{"formula": "rhombohedral RbYO2", "sg": "R-3m, no. 166", "xc": "DFT (r2SCAN)", "ΔEf [eV atom⁻¹]": -2.96}
{"formula": "orthorhombic Ru2ZnAl3", "sg": "Cmmm, no. 65", "xc": "r2SCAN+SOC", "ΔEf [eV atom⁻¹]": -0.58}
{"formula": "monoclinic Sc2InS4", "sg": "C2/m, no. 12", "xc": "r2SCANh", "ΔEf [eV atom⁻¹]": -1.75}
{"formula": "β-Ge3N4", "xc": "AM05", "ΔEf [eV atom⁻¹]": -0.11, "expt.": "Ge3N4 (phase not stated): formation enthalpy -65.3 kJ/mol (298 K)"}
{"formula": "orthorhombic InBiO4", "sg": "Cmcm, no. 63", "xc": "DFT (r2SCAN)", "ΔEf [eV atom⁻¹]": -1.07}
{"formula": "Ni3In2Se2", "sg": "R-3m", "xc": "DFT (r2SCAN)", "ΔEf [eV atom⁻¹]": -0.36}
{"formula": "tetragonal NbNi14Sb", "sg": "P4/mmm, no. 123", "xc": "DFT (r2SCAN)", "ΔEf [eV atom⁻¹]": -0.04}
{"formula": "monoclinic Li6NICl2", "sg": "C2/m, no. 12", "xc": "DFT (r2SCAN)", "ΔEf [eV atom⁻¹]": -1.27}
{"formula": "MnSn2(BO3)2", "sg": "C2/m", "xc": "r2SCAN+U+rVV10", "ΔEf [eV atom⁻¹]": -2.01}
{"formula": "LaMgGa2", "sg": "Pnma", "xc": "DFT (r2SCAN)", "ΔEf [eV atom⁻¹]": -0.61}
{"formula": "Li2PdO2", "sg": "Immm", "xc": "DFT (r2SCAN)", "ΔEf [eV atom⁻¹]": -1.50}
{"formula": "tetragonal Nb5RuSi2", "sg": "P-4m2, no. 115", "xc": "hybrid DFT (HSE06)", "ΔEf [eV atom⁻¹]": -0.59}
{"formula": "trigonal NbSn2S6", "sg": "P-31m, no. 162", "xc": "mBEEF", "remark": "doubtful: it includes the strain energy of another functional's geometry", "ΔEf [eV atom⁻¹]": -0.57}
{"formula": "orthorhombic Nb12Ga3Sn", "sg": "Pmmm, no. 47", "xc": "DFT (r2SCAN)", "ΔEf [eV atom⁻¹]": -0.23}
{"formula": "orthorhombic CsBiMgSe3", "sg": "Cmcm, no. 63", "xc": "r2SCAN+rVV10", "ΔEf [eV atom⁻¹]": -1.09}
{"formula": "monoclinic Ga5HfO3", "sg": "P2_1/c, no. 14", "case": "treated as non-magnetic", "xc": "DFT (r2SCAN)", "ΔEf [eV atom⁻¹]": -1.59}